CsAgZrSeS₂ (P2₁/m, monoclinic) | r2SCAN+rVV10 shifted to the HSE06 gap | calculated absorption onset energy minus bandgap: 0.92 eV | direct optical absorption onset E_onset at 10 μm⁻¹: 2.72 eV | direct-transition absorption coefficient α(589 nm): 1.4 per μm | theoretical maximum power conversion efficiency of a 0.5 μm thick solar cell from direct absorption: 15.8 %
Tl3Y2ScS6 (C2/m) | r2SCAN+rVV10 shifted to the HSE06 gap | calculated absorption onset energy minus bandgap: 1.17 eV | direct optical absorption onset E_onset at 10 μm⁻¹: 3.39 eV | direct-transition absorption coefficient α(589 nm): 0.00 per μm | theoretical maximum power conversion efficiency of a 0.5 μm thick solar cell from direct absorption: 3.8 %
BeAs2 (C2/c) | r2SCAN shifted to the HSE06 gap | calculated absorption onset energy minus bandgap: 0.23 eV | direct optical absorption onset E_onset at 10 μm⁻¹: 2.22 eV | direct-transition absorption coefficient α(589 nm): 6.7 per μm | theoretical maximum power conversion efficiency of a 0.5 μm thick solar cell from direct absorption: 26.5 %
TlAgPuBr₆ (P-31c, trigonal) | r2SCAN+rVV10 shifted to the HSE06 gap | calculated absorption onset energy minus bandgap: 0.13 eV | direct optical absorption onset E_onset at 10 μm⁻¹: 3.70 eV | direct-transition absorption coefficient α(589 nm): 1.8 per μm | theoretical maximum power conversion efficiency of a 0.5 μm thick solar cell from direct absorption: 28.2 %
Tl₃IBr₂ (P-3m1, trigonal) | r2SCAN+rVV10 shifted to the HSE06 gap | calculated absorption onset energy minus bandgap: 0.06 eV | direct optical absorption onset E_onset at 10 μm⁻¹: 3.58 eV | direct-transition absorption coefficient α(589 nm): 0.00 per μm | theoretical maximum power conversion efficiency of a 0.5 μm thick solar cell from direct absorption: 8.4 %
Cs3PbPu2O9 (Cm) | r2SCAN shifted to the HSE06 gap | calculated absorption onset energy minus bandgap: 0.15 eV | direct optical absorption onset E_onset at 10 μm⁻¹: 2.82 eV | direct-transition absorption coefficient α(589 nm): 0.00 per μm | theoretical maximum power conversion efficiency of a 0.5 μm thick solar cell from direct absorption: 13.1 %
Ca₂AcPaSb₄ (P2/m, monoclinic) | r2SCAN shifted to the HSE06 gap + spin-orbit coupling | calculated absorption onset energy minus bandgap: 0.11 eV | direct optical absorption onset E_onset at 10 μm⁻¹: 1.06 eV | direct-transition absorption coefficient α(589 nm): 38 per μm | theoretical maximum power conversion efficiency of a 0.5 μm thick solar cell from direct absorption: 7.1 %
Tl₂CeSb₂S₆ (C2/m, monoclinic) | r2SCAN+rVV10 shifted to the HSE06 gap | calculated absorption onset energy minus bandgap: 0.27 eV | direct optical absorption onset E_onset at 10 μm⁻¹: 2.05 eV | direct-transition absorption coefficient α(589 nm): 13 per μm | theoretical maximum power conversion efficiency of a 0.5 μm thick solar cell from direct absorption: 23.3 %
FeGe₂O₄ (Imma, orthorhombic) | r2SCAN+U shifted to the HSE06 gap | calculated absorption onset energy minus bandgap: 0.68 eV | direct optical absorption onset E_onset at 10 μm⁻¹: 2.68 eV | direct-transition absorption coefficient α(589 nm): 0.00 per μm | theoretical maximum power conversion efficiency of a 0.5 μm thick solar cell from direct absorption: 10.6 %
Rb₂NpW₃O₁₂ (R-3m, rhombohedral) | r2SCAN shifted to the HSE06 gap | calculated absorption onset energy minus bandgap: 0.21 eV | direct optical absorption onset E_onset at 10 μm⁻¹: 2.78 eV | direct-transition absorption coefficient α(589 nm): 0.00 per μm | theoretical maximum power conversion efficiency of a 0.5 μm thick solar cell from direct absorption: 11.9 %
KNiTiS3 (P21/m) | r2SCAN shifted to the HSE06 gap | calculated absorption onset energy minus bandgap: 0.09 eV | direct optical absorption onset E_onset at 10 μm⁻¹: 1.40 eV | direct-transition absorption coefficient α(589 nm): 19 per μm | theoretical maximum power conversion efficiency of a 0.5 μm thick solar cell from direct absorption: 29.6 %
Zn₄(P₂Se₆)₃ (C2/m, monoclinic) | r2SCAN+rVV10 shifted to the HSE06 gap | calculated absorption onset energy minus bandgap: 0.42 eV | direct optical absorption onset E_onset at 10 μm⁻¹: 2.89 eV | direct-transition absorption coefficient α(589 nm): 0.41 per μm | theoretical maximum power conversion efficiency of a 0.5 μm thick solar cell from direct absorption: 15.7 %